{"compound": "CsCuF6Fr2", "space_group": "Fm-3m", "method": "r2SCAN", "remark": "another spin order may be lower", "total magnetic moment [μB/formula unit]": 2.0}
{"compound": "BiNbSb2Te6", "space_group": "P1", "method": "r2SCAN+rVV10", "total magnetic moment [μB/formula unit]": 0.06}
{"compound": "Cr3IrN", "space_group": "Pm-3m", "method": "HSE12s", "remark": "doubtful: the run may have ended in a false, metastable or unconverged electronic or spin state", "total magnetic moment [μB/formula unit]": 0.87}
{"compound": "Cl6FeTl", "space_group": "R-3", "method": "LDA", "remark": "other calculations of this phase find no net moment", "total magnetic moment [μB/formula unit]": 4.76}
{"compound": "B2SiV5 T2 phase", "method": "r2SCAN", "total magnetic moment [μB/formula unit]": 0.00}
{"compound": "AuCaPb", "space_group": "Pnma", "method": "r2SCAN", "total magnetic moment [μB/formula unit]": 0.00}
{"compound": "Ni2O4Pd", "space_group": "Cmmm", "method": "PBEsol", "total magnetic moment [μB/formula unit]": 0.00}
{"compound": "Ge3Ni10O16", "space_group": "R-3m", "method": "r2SCAN+U", "remark": "the magnetic order is undecided", "total magnetic moment [μB/formula unit]": 8.00}
{"compound": "HfO8TiV2", "space_group": "Pm", "method": "r2SCAN", "remark": "another spin order may be lower", "total magnetic moment [μB/formula unit]": 2.00}
{"compound": "As4Ba2CeTh", "space_group": "Imma", "method": "r2SCAN+rVV10", "total magnetic moment [μB/formula unit]": 0.00}
{"compound": "EuPdH3", "space_group": "Pm-3m", "method": "r2SCAN", "total magnetic moment [μB/formula unit]": 6.96}
{"compound": "SrZn11", "space_group": "I41/amd", "method": "r2SCAN", "total magnetic moment [μB/formula unit]": 0.00}
{"compound": "ilmenite NaNbO3", "method": "r2SCAN", "total magnetic moment [μB/formula unit]": 0.00}
{"compound": "FeO", "space_group": "P21/c", "method": "r2SCAN+U", "total magnetic moment [μB/formula unit]": 0.00}
{"compound": "Ca3CuLa", "space_group": "Cmcm", "method": "r2SCAN", "total magnetic moment [μB/formula unit]": 0.00}
{"compound": "AlCsPd5Te2", "space_group": "P4/mmm", "method": "r2SCAN+rVV10", "total magnetic moment [μB/formula unit]": 0.00}
{"compound": "Ge2LaTiZn", "space_group": "I-4m2", "method": "SCAN", "remark": "another spin order may be lower", "total magnetic moment [μB/formula unit]": 0.64}
{"compound": "Li2N2Zr", "space_group": "R-3m", "method": "r2SCAN", "total magnetic moment [μB/formula unit]": 0.00}
{"compound": "Cu2MnS3SeSn", "space_group": "Cm", "method": "r2SCAN", "total magnetic moment [μB/formula unit]": 0.00}
{"compound": "L12 FePt3", "space_group": "Pm-3m", "method": "MS2", "remark": "in its own antiferromagnetic order", "total magnetic moment [μB/formula unit]": 0.00}
{"compound": "L11 CoPt", "space_group": "R-3m", "method": "PBE", "total magnetic moment [μB/formula unit]": 2.18}
{"compound": "anti-PbCl2-type Cs2S", "method": "r2SCAN+rVV10", "total magnetic moment [μB/formula unit]": 0.00}
{"compound": "BInO2", "space_group": "R-3c", "method": "r2SCAN", "total magnetic moment [μB/formula unit]": 0.00}
{"compound": "BaLiMgNaP2", "space_group": "Pmc21", "method": "r2SCAN", "total magnetic moment [μB/formula unit]": 0.00}